GaAu6Ba in R-3m, No. 166 / DFT-r2SCAN / formation energy relative to the convex hull 48 meV atom⁻¹ / cohesive energy (E_coh) 3.57 eV atom⁻¹ / density of states at the Fermi level 0.23 per eV per atom / unenhanced Sommerfeld coefficient γ 4.32 mJ/(mol K²) / ρ_calc 12.75 g/cm3 / formation energy with SOC -0.385 eV atom⁻¹